Computed values

We ran r2SCAN+rVV10 on GdTmCl6 (C2, #5) (remark: 4f levels left out) and found that its E above hull is 33 meV per atom, its mass density is 3.76 g/cm^3 and its M_tot (excl. Tm 4f) is 7 μB per formula unit.
We ran r2SCAN+rVV10 on C16H12Br2N4Zn (P-1) and found that its E above hull is 236 meV per atom, its cohesive energy is 5.07 eV atom⁻¹ and its mass density is 2.03 g/cm^3.
When K4U3O10 (Cmmm, #65) is calculated with r2SCAN+U, the E above hull is 20 meV per atom and the mass density is 6.02 g/cm^3.
When Rb3ZnBr5 (phase not stated) is measured, the density is 3.708 g/cm³ (pycnometry). We ran r2SCAN+rVV10 on Rb3ZnBr5 (Pnma, #62) and found that its E above hull is 0.0 meV per atom, its cohesive energy is 3.00 eV atom⁻¹ and its mass density is 3.89 g/cm^3.